Computed values

hexagonal Sr3CoN3 (strontium cobalt nitride) [P6_3/m] was studied in r²SCAN, where its total spin moment equals 0.00 μB per formula unit.